We ran HSE06 on Zr2CAs (P6_3/mmc) (on the lattice of Ti2CAs) and found that its density of states within about 0.2 eV of the Fermi energy is 0.451 states/eV per atom.
When CsTlZnF6 (Imma) is calculated with r2SCAN, the hole effective mass along [100] is 0.78 m₀, the hole effective mass along the c axis is 2.7 m₀ and the hole effective mass along the b axis is 4.1 m₀.
When Rb2SrF4 (Pbam) is calculated with r2SCAN+rVV10, the ΔH_f is -3.46 eV per atom.
When I incorporated on the Br sublattice (IBr) in WCl3Br (C2/m) (1 in 6) is calculated with HISS, the calculated HOMO-LUMO energy gap ΔE_HL is 1.369 eV.
When RbAl(NH2)4 (P4/n) is calculated with r2SCAN+rVV10 shifted to the HSE06 gap, the RI (long-wavelength limit) is 1.64, the electronic dielectric constant is 2.70, the refractive index at 589 nm is 1.66, the long-wavelength birefringence is 0.022, the birefringence value (Δn) at λ = 589 nm is 0.026 and the Abbe number V_d is 48.
We ran r2SCAN+rVV10 on Ba5TeSe4 (Immm) (at 300 K) and found that its lattice thermal conductivity along the a axis within a single 100 nm grain is 3.6 W/m-K, its intragrain lattice thermal conductivity along b for a grain size of 100 nm is 3.5 W/m-K and its κ_L along c in a single 100 nm grain is 2.6 W/m-K.
When Y2Fe2Si2C (C2/m) is calculated with r2SCAN, the ρλ product along the least favorable axis is 80.2 ×10⁻¹⁶ Ω m².
When C6H18Cl3InO3S3 (P-1) is calculated with r2SCAN+rVV10, the ⟨V_Bader⟩(In) is 12.7 Å³, the ⟨V_Bader⟩(H) is 6.1 Å³, the ⟨V_Bader⟩(C) is 11.0 Å³, the ⟨V_Bader⟩(O) is 15.7 Å³, the ⟨V_Bader⟩(S) is 16.2 Å³ and the ⟨V_Bader⟩(Cl) is 32.9 Å³.
We ran r2SCAN on CuPdP2O7 (C2/c) (at 600 K) and found that its phonon thermal conductivity along the a axis is 3.0 W/m-K, its κ_lat (b axis) is 1.8 W/m-K and its κ_L,c is 2.4 W/m-K.
When Ca2Sn2Bi (P4/mbm) is calculated with r2SCAN+rVV10, the compression modulus is 45 GPa.
When MgAlInSnO6 (R3) is calculated with HSE06, the cell volume per atom is 10.9 Å^3/atom.
We ran r2SCAN on MgPt2RhO6 (Cmmm) and found that its cell volume per atom is 11.1 Å^3/atom.
We ran r2SCAN on CaGeS2 (Pmc2_1) and found that its 44 component of the elastic stiffness tensor in Voigt notation is 15.7 GPa, its 55 component of the elastic stiffness tensor in Voigt notation is 32.7 GPa and its 66 component of the elastic stiffness tensor in Voigt notation is 54.4 GPa.
We ran HSE06 on Zn2HfSiO6 (R3) and found that its calculated band gap is 5.35 eV.
We ran r2SCAN on the vacancy-vacancy pair (VO–VSi) in Si2N2O (Cmc2_1) (remark: v_O–v_Si(-3) may not be converged; v_O–v_Si(-4) may not be converged) and found that its (3-/4-) charge transition level above the VBM is 4.99 eV.
When Rb2Ce2PuS6 (C2/m) is calculated with r2SCAN+rVV10, the density of states at the Fermi energy is 1.18 per eV per atom.
We ran r2SCAN on a ZrAg/gallium nitride (0001) stack and found that its specific interfacial energy is 0.28 J/m².
When Mn2Fe3Al4 (P-3m1) (at 12 GPa) is calculated with r2SCAN, the net spin moment is 1.31 Bohr magnetons per atom.
When MnRhIrPt (Pmmm) is calculated with r2SCAN, the EFG tensor eigenvalue V_zz for Mn is -0.84 ×10²¹ V/m², the (V_xx − V_yy)/V_zz at the Mn site is 0.13, the Mn quadrupolar coupling magnitude is 6.66 MHz, the highest nuclear quadrupole resonance frequency of manganese is 1.99 MHz and the EFG tensor eigenvalue V_zz for Rh is 1.69 ×10²¹ V/m².
We ran PET-OMat-S (machine-learned potential) on Cd3Zn2Te5 (R3m) (+3% uniaxial strain along [11-20], other dimensions held) and found that its minimum optical phonon frequency ω_min at the Γ point (imaginary modes negative) is 23.13 1/cm.
We ran r2SCAN and r2SCAN+rVV10 on Cd2TeS (P3m1) and found that its static dielectric constant κ is 10.2.
We ran MS1 on VOBr3 (Aem2) (remark: doubtful: it includes the strain energy of another functional's geometry) and found that its ΔH_f is -1.21 eV per atom.
When AgAlSe2 (P4_2/m) is calculated with r2SCAN+rVV10, the silver phonon band centre is 75 1/cm, the aluminum phonon band centre is 306 1/cm and the selenium phonon band centre is 145 1/cm.
When Al4As3Sb (R3m) is calculated with PBEsol, the calculated band gap is 0.56 eV.